Simulation summary

Task: estimate the r2SCAN + SOC result for electrons in NdZnAsO (space group P4/nmm).
Answer: maximum S²σ/τ at 300 K 7.5 ×10¹⁰ W/(m K² s), maximum S²σ/τ at 600 K 30 ×10¹⁰ W/(m K² s) and maximum S²σ/τ at 900 K 63 ×10¹⁰ W/(m K² s)

Q: What does r2SCAN+U give for Rb2NaNiF6 (space group I4/mmm)?
A: The linear strain along a (%) per 1% increase in volume is 0.31 and the Δc/c0 in percent at a ΔV/V0 of 1% is 0.37.